Compound & Symmetry & Theory & Result \\
\hline
cubic LiLuRhSb & F-43m & HISS & unit cell volume 275.6 Å³; number of formula units Z 4; volume per atom 17.23 Å³ \\
tetragonal Re2Si2Ti & I4/mmm & r2SCAN meta-GGA & unit-cell volume (10 atoms) 137.5 Å³; volume per atom 13.75 Å³ \\